Computed values

r2SCAN+rVV10 gives Al(NH3)2F3 in C2/m a formation enthalpy of -1.59 eV per atom.

r2SCAN+D3(BJ) predicts that C6H2B2Cl2Se4 in P-1 has a formation enthalpy of -0.14 eV per atom.